First-principles data

Q: What does r2SCAN+rVV10 with independent particles and HSE06's gap, at long wavelengths give for LiCdInSe$_{3}$ (Cm)?
A: The Δn(ω→0) in the IPA is 0.032 and the n(0) (IPA) is 2.39.

Q: What does r2SCAN give for MnAl$_{2}$Ge (Cmcm)?
A: The maximum local magnetic moment is 1.91 Bohr magnetons, the magnetic polarization J is 0.00 T, the magnitude of the spin polarisation P at the Fermi energy is 0.00 % and the energy by which FM order is favored over the best competing order is -146 meV per magnetic atom.